DFT results

MnRh4Ir [Cmmm] by r2SCAN → nearest neighbours (Mn–Rh) 2.68 Å, nearest neighbours (Rh–Ir) 2.68 Å, nearest neighbours (Rh–Rh) 2.68 Å
(010) La3Ni4Ga2 surface [C2/m], 6.3 Å slab by r2SCAN → mean distance to the nearest neighbour 2.500 Å, distance between the film's outermost nuclei 5.443 Å, shortest distance between two atoms 2.365 Å
cubic Mn3B7O13Cl boracite by r²SCAN+U → density 3.50 g/cm³ [experiment: Mn3B7O13Cl (chambersite, orthorhombic, Pca21): density 3.49 g/cm³]
Sr2GeO4 [Pna21], native oxygen interstitial (O_{i}) by DD-RSH-CAM (remark: further charges may be stable) → transition level above valence band (+2/0) 2.08 eV, transition level below conduction band (+2/0) 5.30 eV, transition level above valence band (0/-2) 3.99 eV, transition level below conduction band (0/-2) 3.39 eV
Co2Ta4Se13 [C2/m] by r²SCAN+rVV10 → exfoliation energy 20.9 meV/Å², exfoliation energy without the dispersion term 3.99 meV/Å²
Sr2Au3Ag4 [Fmmm], using the Sr2Pd3Ag4 cell parameters by PBEsol → mean distance to the nearest neighbour 2.779 Å, mean distance from the Au site to its 8 nearest neighbours 2.796 Å
Y2ZrRu3 [Cmmm] by r2SCAN → volume 18.7 Å³ per atom
CsAgSnCl6 [P312] by SOGGA11 (remark: doubtful) → hole mass (harmonic mean over directions) 6.998 m_e
(C4H6O2N2)(C2H2O4)·2H2O [P-1] by r²SCAN+rVV10 → distance to the next valence band 0.12 eV
(010) SrLaMgTaO6 surface [Pc], top layer O, then O and La, from the bulk band edges by HSE06 → surface electron affinity 1.62 eV
Ba3Pd2Sb3 [Cmcm] by r²SCAN+rVV10 → wavelength (dip in reflectance) 690 nm, reflectance (dip in reflectance) 29 %
CrCmO4 [I4122] by r²SCAN+U → effective density of valence states at 300 K 5.8e+20 per cm³, distance to the next valence band of its spin 0.00 eV, distance to the valence top of the other spin 2.24 eV
BeZnGe2As4 [I-4], uniaxially strained by +0.5% along [110] by HSE06 → lowest optical phonon at the zone centre (negative if imaginary) 90.77 cm⁻¹
C15 CaPd2 by r2SCAN → highest phonon energy 31 meV
(11-20) MnGa surface [R-3m] by r2SCAN (remark: on (11−20), N next to Mn, H to Ga and Mn) → energy of NH3's fragments side by side in r2SCAN -1.04 eV
LiN3 [C2/m], P on N's site, site 2d at 0 0.5 0.5 by r²SCAN with HSE06 band edges → zero phonon line (hole capture at charge -1) 2.82 eV, relaxation energy (hole capture at charge -1) 1.89 eV, mean phonon energy (hole capture at charge -1) 72 meV, lower bound on the Huang Rhys factor (hole capture at charge -1) 26.1, classical barrier to nonradiative capture (hole capture at charge -1) 0.12 eV, emission peak if radiative (hole capture at charge -1) 0.94 eV
Al6AsSb5 [P3m1] by PBEsol+SOC (remark: doubtful: the gap is so narrow that the bands may be inverted) → mean electron mass 0.11 electron masses
ordered InAs0.25P0.75 [P-43m], arsenic vacancy (VAs) by r²SCAN+rVV10 with HSE06 band edges (remark: further charges may be stable) → emission width at 300 K (hole capture at charge -1) 0.28 eV
(100) cubic WO3 surface, top layer half a layer of O, then WO2 by r2SCAN → outer atoms move out from slab middle (O) 0.29 Å
ordered In0.4Al0.6As [I-4m2] by r²SCANh → static permittivity 11.3
C2H8N4O6Zn [P-1] by r²SCAN+rVV10 → nearest neighbours (O–H) 0.97 Å, nearest neighbours (C–O) 1.26 Å, nearest neighbours (N–N) 1.32 Å, nearest neighbours (C–N) 1.33 Å, nearest neighbours (Zn–O) 2.04 Å
MgSiAsP [Cc], C on As's site, in the growth that favours it most by r²SCAN with HSE06 band edges (remark: further charges may be stable) → formation energy with Fermi level at valence band top (charge +1) 3.36 eV, formation energy with Fermi level at valence band top (charge 0) 3.14 eV, formation energy with Fermi level at valence band top (charge -1) 3.28 eV
Mo3N2 [R-3m] by r2SCAN → plasma frequency 5.68 eV, rms Fermi velocity 5.26 ×10⁵ m/s, resistivity times mean free path 8.53 ×10⁻¹⁶ Ω m², lowest plasma frequency 4.48 eV, highest plasma frequency 6.20 eV, resistivity times mean free path along best axis 7.47 ×10⁻¹⁶ Ω m²
NbSiO4 [I41/amd] by r²SCAN and HSE06 → electronic permittivity 4.11, ionic permittivity 6.11, refractive index 2.03, birefringence 0.111, reflectance below the gap 0.115, electronic polarisability 7.78 Å³ per formula unit